{"formula": "HfTaW4C4", "sg": "P2/m", "xc": "rVV10", "D(E) averaged from about 0.4 eV below to about 0.4 eV above EF [states/eV per atom]": 0.420}